Simulation summary

DFT (r2SCAN) run on Cu2HgS (space group No. 122) finished: me* in the ab plane = 0.39 mₑ, effective electron mass in the c direction = 0.25 mₑ
DFT (PBEsol) run on zinc monoxide (space group No. 216) finished: computed band gap = 0.6 eV; vs experiment: band gap = 3.27 eV (zinc blende)
hybrid DFT (HSE06) run on CsKPoO3 (space group P-3m1) finished: computed direct band gap = 4.59 eV, computed SOC-corrected band gap = 4.34 eV, computed smallest direct gap including spin–orbit coupling (SOC) = 4.45 eV
DFT (r2SCAN) run on Yb4Mg4Fe3H22 (space group P-43m) finished: D(EF) = 0.16 per eV per atom
DFT (r2SCAN) run on TaVGe (space group No. 129), (100)-oriented surface, thickness t = 3.6 Å finished: computed band gap = 0.0 eV
r2SCAN+SOC run on ErAgSi (space group P-62m) (remark: The undoped crystal's own electrons and holes change the coefficient by 10 μV/K or more up to 10²¹ per cm³ at 300 K, up to 10²¹ at 600 K and up to 10²¹ at 900 K, and the second set's often at heavier doping and lower temperature too. Those values, of which some even have their sign reversed, hang on the overlap, and on giving electrons and holes the same relaxation time. r2SCAN can close a real gap. In the DFT code and without spin-orbit coupling, HSE06 gives these bands no gap) finished: S (undoped, 300 K) = -16 μV K⁻¹, S (undoped, 600 K) = -15 μV K⁻¹, S (undoped, 900 K) = -7 μV K⁻¹
HISS run on DyCuPb (space group No. 93) (remark: doubtful: the cells may be in different spin or electronic states, so their differences needn't come from the stated change) finished: near-Fermi-level density of states (DOS, window half-width ≈ 0.4 eV) = 0.460 states/eV per atom, spin polarisation near the Fermi level = 13.69 %, maximum site-projected spin moment = 5.184 Bohr magnetons
r2SCAN+SOC run on La3Pt2Si4 (space group C2/m), neutral Si interstitial, 27-atom cell finished: near-Fermi-level density of states (DOS, window half-width ≈ 0.4 eV) = 0.493 states/eV per atom
r2SCAN+rVV10 shifted to the HSE06 gap run on BaSe2O5 (space group C2/c) finished: n (λ = 589 nm, E at 27° to c) = 1.91, real part of the refractive index for E ∥ b at 589 nm = 1.93, index of refraction at 589 nm along a principal axis tilted 12° from a = 2.09
HSE06+SOC run on barium hydride iodide (space group No. 129), mobile electrons finished: Seebeck coefficient at 900 K and a carrier concentration of 1e+18 cm⁻³ = -546 μV K⁻¹, Seebeck coefficient at 900 K and a carrier concentration of 1e+19 cm⁻³ = -350 μV K⁻¹, Seebeck coefficient at 900 K and a carrier concentration of 1e+20 cm⁻³ = -167 μV K⁻¹
hybrid DFT (HSE06) run on amorphous WO3, Cl on O's site, mean over sites, Fermi level at the valence band's top, against Cl2 molecules and O2 molecules (remark: this method failed its lab check; a learned potential made the glass; the carrier often lies away from the defect) finished: formation energy in charge state -1 = 5.80 eV
DFT (r2SCAN) run on MnCoGe (space group Ima2) finished: elastic stiffness C44 = 69.1 GPa, elastic stiffness C55 = 82.0 GPa, elastic stiffness C66 = 88.7 GPa
DFT (r2SCAN) run on Ag2FeSn3Se8 (space group No. 166) finished: highest spin moment in any atom-centred sphere = 3.51 Bohr magnetons
DFT (r2SCAN) run on CsPdH3 (space group No. 194) finished: D(EF) = 0.071 per eV per atom
DFT (r2SCAN) run on Nb4V2Zn3C3 (space group C2/c) finished: Vzz(V) = 0.85 ×10²¹ V/m², quadrupole asymmetry parameter for vanadium = 0.17, V quadrupolar coupling constant CQ (absolute value) = 1.06 MHz, frequency of the uppermost V NQR line = 0.227 MHz
PBEsol+DMFT run on Fe2PtNi (space group R-3m), (11-20) surface, 5.2 Å film finished: largest lasting magnetic moment of any d shell in the paramagnetic regime = 2.767 Bohr magnetons, maximum instantaneous local moment of a d shell = 2.914 Bohr magnetons